Computed values

compound & space group & case & theory & remark & result & measured \\
\hline
MgZrNi$_4$ & #216 & - & DFT (LDA) & - & average volume per atom 12.6 Å³/atom & - \\
MoO$_2$ & #62 & - & DFT-HSE06 & - & lattice thermal conductivity κ$_a$ at 300 K (Boltzmann transport, HSE06 hybrid functional) 27.35 W/(m·K); bb component of the lattice thermal conductivity tensor at 300 K (BTE with HSE06 force constants) 22.70 W/(m·K); c-axis lattice thermal conductivity at 300 K from the Boltzmann transport equation with HSE06 16.82 W/(m·K); phonon mean free path at which the normalized cumulative κ$_L$ reaches 0.5 (BTE with HSE06, T = 300 K) 115.4 nm; average isotopically pure lattice thermal conductivity at 300 K (BTE, HSE06) 23.36 W/(m·K); fraction of the scattering of heat-carrying phonons arising from four-phonon (4ph) processes in an HSE06 Boltzmann transport calculation at 300 K 1.3 % & - \\
LaRhTe & #216 & - & r2SCAN+rVV10 & - & maximum phonon frequency 174 cm^-1; ω$_{LO}$,max at Γ 167 cm^-1; average phonon frequency 106 cm^-1; Debye temperature from the first moment of the phonon density of states 203 K; largest gap in the vibrational density of states (VDOS) 0 cm^-1; E$_{ZPE}$ 19.7 meV atom⁻¹ & - \\
AgHgI2 & P-1 & - & r2SCAN+rVV10 & - & stiffness coefficient c$_{45}$ 1.0 GPa; stiffness coefficient c$_{46}$ -0.7 GPa; stiffness coefficient c$_{56}$ -4.0 GPa & - \\
ScMgRh$_4$Al$_2$ & #123 & - & DFT-r2SCAN & - & product of resistivity and electron mean free path along the least favourable axis 20.7 ×10⁻¹⁶ Ω m² & - \\
AuGaSe$_2$ & #84 & - & DFT-HSE06 & - & electronic dielectric constant 5.26; refractive index n 2.29; birefringence 0.178; sub-gap reflectivity R 0.154; electronic polarizability 16.0 Å³ per formula unit & - \\
SrIn2As & Amm2 & - & r2SCAN+rVV10 & - & interband ε$_2$ at 3 eV 14; interband ε$_2$ at 5 eV 5.2 & - \\
Fe$_7$Co & #225 & - & HISS & - & density of states within about 0.4 eV of the Fermi energy 0.488 states/eV per atom; electron spin polarization in an energy window around E$_F$ -65.12 %; largest on-site spin moment 2.926 μ_B & - \\
LaYbSn & #139 & - & DFT-r2SCAN & - & electronic density of states N(E$_F$) with SO coupling 1.26 per eV per atom & - \\
KNa2H3 & P-3m1 & - & DFT-r2SCAN & - & magnitude of the Na quadrupole coupling constant 0.734 MHz; position of the highest-frequency peak in the sodium NQR spectrum 0.367 MHz & - \\
YCoB$_2$O$_6$ & #2 & - & r2SCAN+U & - & density ρ 4.69 g/cm3; decomposition energy ΔE$_d$ (compound minus competing phases) 57 meV atom⁻¹ & - \\
(10-1) double perovskite Ca$_2$InNbO$_6$ surface & - & O termination above O, O and Ca, from the bulk band edges & DFT-r2SCAN & - & CBM depth below vacuum 2.67 eV & - \\
Pb2CdS2Se & P-3m1 & - & DFT-PBEsol & - & lowest zone-center optical phonon frequency (negative if imaginary) 50.75 cm^-1 & - \\
Ti$_2$VIr$_3$ & #123 & - & DFT-PBEsol & - & density of states within about 0.2 eV of the Fermi energy 1.105 states/eV per atom; isotropic shear modulus μ (Hill approximation) 92.75 GPa; polycrystalline Young's modulus (Hill) 249.2 GPa; elastic constant C$_{11}$ 431.4 GPa; elastic constant C$_{12}$ 154.6 GPa; elastic constant C$_{13}$ 205.1 GPa & - \\
AgHg2GaS4 & I-42m & - & DFT-r2SCAN & - & 298 K rms displacement ⟨u_c²⟩^(1/2) of silver atoms 0.188 Å; 298 K rms displacement ⟨u_⊥c²⟩^(1/2) of silver atoms 0.184 Å; 298 K rms displacement ⟨u_c²⟩^(1/2) of mercury atoms 0.186 Å; 298 K rms displacement ⟨u_⊥c²⟩^(1/2) of mercury atoms 0.185 Å; 298 K rms displacement ⟨u_c²⟩^(1/2) of gallium atoms 0.108 Å; 298 K rms displacement ⟨u_⊥c²⟩^(1/2) of gallium atoms 0.114 Å & - \\
Er4Po3S4 & C2/m & - & r2SCAN+rVV10 & 4f levels left out & E_above_hull 0.0 meV atom⁻¹; density ρ 7.88 g/cm3; formation energy E$_f$ calculated with spin–orbit coupling (SOC) -1.821 eV/atom & - \\
orthorhombic Nb$_2$B$_3$(010) covered by tetragonal Ta$_2$B(101) & - & - & r2SCAN+rVV10 & - & W$_{sep}$ 4.07 J/m2; shortest nearest-neighbor distance across the interface 2.34 Å; contact potential difference Φ(Ta$_2$B) − Φ(Nb$_2$B$_3$) -0.505 eV & - \\
Y$_2$Rh$_6$BC & #225 & - & DFT-r2SCAN & - & average on-site IFC (Y) 132 N/m; average on-site IFC (Rh) 156 N/m; average on-site IFC (B) 189 N/m; average on-site IFC (C) 176 N/m & - \\
Co & P6/mmm & (10-11) surface, 9.8 Å film & PBEsol+SOC & - & work function Φ 5.00 eV & Co (P63/mmc): work function = 5 eV (approximate mid-value of reported values) \\
NaBiSeS & #160 & - & r2SCAN+rVV10 shifted to the HSE06 gap & - & index of refraction at 589 nm for light polarized perpendicular to the c-axis 3.63; refractive index at 589 nm for light polarized along c 3.26 & - \\
LiVOF4 & P21/c & - & DFT-HSE06 & - & calculated direct band gap 5.33 eV; bandgap calculated with spin–orbit coupling (SOC) 5.31 eV & - \\
Bi$_3$O$_3$(AsO$_4$) & #160 & - & DFT-r2SCAN & signs depend on the cell's orientation & ionic part of the EO coefficient r$_{33}$ 9.96 pm/V; ionic part of the EO coefficient r$_{51}$ 5.55 pm/V; ionic part of the EO coefficient r$_{13}$ 4.98 pm/V; ionic part of the EO coefficient r$_{22}$ 0.24 pm/V & - \\
MgCd$_4$O$_5$ & #82 & neutral vacant O site & DFT-r2SCAN & - & change in net spin moment caused by a single vacancy 0.00 μ_B & - \\
(010) CuMnGaS$_3$ surface & #8 & - & DFT-r2SCAN & - & surface IP 5.47 eV & - \\